DFT results

Q: What does r²SCAN give for MgPd₂Al₃ (space group P6/mmm, #191)?
A: The average Bader volume per Mg atom is 7.0 Å³, the average Bader volume per Pd atom is 30.6 Å³ and the average Bader volume per Al atom is 10.8 Å³.

Task: estimate the r2SCAN shifted to the HSE06 gap result for K₂BaCr₂O₈ (space group R-3m, #166).
Answer: absorption threshold for vertical transitions at α = 1 μm⁻¹ 4.57 eV, computed offset of the absorption onset above the band gap 0.18 eV, absorption threshold for vertical transitions at α = 10 μm⁻¹ 4.60 eV, direct absorption coefficient at 589 nm 0.00 per μm and ideal PCE at 0.5 μm absorber thickness (direct transitions only) 0.0 %